Simulation summary

formula & symmetry & case & method & maximum first-shell Si–neighbour separation r$_{max}$ [Å] & ε$_⊥$ (normal to the (001) plane) [%] \\
\hline
V$_5$Si & Cmmm & under biaxial strain of +1% in the (001) plane & r2SCAN meta-GGA & 3.090 & -1.111 \\